- Au₃K₃Sb₂ (R3̄m, rhombohedral), barium at the potassium position, Wyckoff site 6c, atomic coordinates 0, 0, 0.42: HSE06 hybrid DFT (remark: further charges may be stable) transition level above valence band (+1/0) 1.38 eV, transition level below conduction band (+1/0) 0.01 eV
- TcTl₂BrCl₆ (P1, triclinic): r²SCAN+rVV10 shifted to the HSE06 gap calculated onset above band gap 0.71 eV, onset of direct absorption at 10 per μm 1.87 eV, direct absorption at 589 nm 17 per μm, efficiency of an ideal solar cell 0.5 μm thick by direct absorption 14.0 %